First-principles data

At the HSE06 level, As in place of Si at the interface of TiSi(001) on Si(111) (1.95×10¹⁴ per cm²) (remark: the contact is strongly strained; an idealized interface; the same calculation in r2SCAN failed its lab check) shows a relative energy when substituting for Si in the bulk-like region of Si (main interface site = 0) of 1.08 eV, an E(Si site, 3rd atomic layer of Si) − E(main interface site) of 0.82 eV, a relative energy E_rel at the silicon site in the 1st atomic plane of TiSi (main interface site taken as zero) of 0.00 eV and a site energy when replacing silicon in the interior of TiSi, with the main interface site taken as zero of 0.63 eV.
According to r2SCAN, the (100) surface plane of titanium niobium antimonide Ti5NbSb2 (#115) (Ti2Sb-terminated, with Ti beneath) has a workfunction of 3.82 eV.